DFT results

1. UO2(SO4) in P31: DFT-r2SCAN net magnetic moment μ 0.00 μB per atom
2. Ac2CaTe7 in Cmmm: r²SCAN+rVV10, for the best-conducting or the mean polarisation energy of the first plasmon for the polarisation of highest conductivity or averaged over polarisations 2.38 eV
3. TiRbBr3 in P63/mmc: r²SCAN+rVV10 mean atomic volume 29.9 A^3/atom
4. Ge5C in I-4m2: DFT-PBE DOS near EF (about ±0.2 eV) 0.110 states/eV per atom
5. SnSi3 in P3m1, cell parameters taken from GeSi3: DFT-PBEsol DOS near EF (about ±0.2 eV) 0.126 states/eV per atom
6. TaWGe2Si2 in P4mm: MACE-MPA-0 (machine-learned potential) isotropic shear modulus μ (Hill approximation) 122.4 GPa, Young's modulus (Voigt–Reuss–Hill average) 297.9 GPa, single-crystal elastic constant C11 298.2 GPa, single-crystal elastic constant C12 129.2 GPa, single-crystal elastic constant C13 87.18 GPa, single-crystal elastic constant C33 377.3 GPa
7. Cs2SnGeCl6 in P4/mmm: MACE-MPA-0 (machine-learned potential) lowest Γ-point phonon frequency excluding acoustic modes (imaginary reported as negative) -155.1 cm-1
8. Ti2HfC3 in P-3m1: DFT-r2SCAN formation energy per atom -1.03 eV per atom
9. 2H-MoSeS in P63mc: r²SCAN+D4 smallest separation ΔE_min to the next band for near-edge hole states 0.32 eV, effective hole mass mh* along the direction of smallest mass 0.77 mₑ, maximum eigenvalue of the hole effective-mass tensor 1.07 mₑ, VB1–VB2 splitting at the VBM 0.78 eV, average in-plane hole effective mass 0.77 mₑ
10. NbSBr3 in P63/m: r²SCAN+D4 ρ 3.33 g/cc, energy relative to the most stable decomposition products 162 meV/atom
11. UBC in Pnma: DFT-r2SCAN formation energy per atom -0.50 eV per atom
12. In2CuAg in P-3m1: PET-OMat-S (machine-learned potential) lowest Γ-point phonon frequency excluding acoustic modes (imaginary reported as negative) 87.81 cm-1
13. Ga3Rh6Si in Pmn21: DFT-r2SCAN net magnetic moment μ 0.00 μB per atom
14. hcp Y in P63/mmc, at 4 GPa: DFT-PBEsol (remark: without LO-TO splitting) highest optical phonon frequency at Γ 162 cm-1
15. Ir6BeSn5B in P-62m: DFT-r2SCAN formation energy per atom -0.28 eV per atom
16. InCdMg in P4mm: DFT-r2SCAN formation energy per atom -0.06 eV per atom
17. CdBaPF in P4/nmm, (100) surface, d_slab = 10.9 Å: DFT-r2SCAN surface IP 3.75 eV
18. Sc4N2S3 in C2/c: DFT-r2SCAN ρ 3.38 g/cc, energy relative to the most stable decomposition products 137 meV/atom, cohesive energy Ec 5.89 eV per atom
19. SiC: 4H-SiC with 1 C and 1 N added, and 2 Si removed, structure 52bc2d: PBEsol energy difference ΔE with respect to the starting configuration -0.21 eV
20. Mn2RuBr7 in C2/m: DFT-r2SCAN ρ 4.48 g/cc, energy relative to the most stable decomposition products 24 meV/atom, cohesive energy Ec 3.10 eV per atom
21. Rb2Pt3Se4 in Fmmm, temperature: 300: r²SCAN+rVV10 LTC in the direction of easiest heat flow at 300 K from the phonon Boltzmann equation at the r2SCAN level 2.04 W/m·K, smallest eigenvalue of the κL tensor at 300 K (r2SCAN-BTE) 0.55 W/m·K, max/min LTC anisotropy at 300 K (DFT-r2SCAN + BTE) 3.73, isotopically pure average lattice thermal conductivity at 300 K (r2SCAN, BTE) 1.52 W/m·K, mean relative phonon linewidth at 300 K (dispersion-corrected r2SCAN) 1.7 %, off-diagonal share of the phonon thermal conductivity at 300 K (r2SCAN including dispersion interactions) 6 %
22. LiScGe2O6 in R-3: DFT-r2SCAN ρ 4.82 g/cc, cohesive energy Ec 5.39 eV per atom
23. FeMn3Lu2 in R-3m: DFT-r2SCAN formation energy per atom -0.04 eV per atom
24. ThRh3 in Pm-3m: DFT-PBEsol ωln 14.6 meV, λ⟨ω²⟩ 79 meV²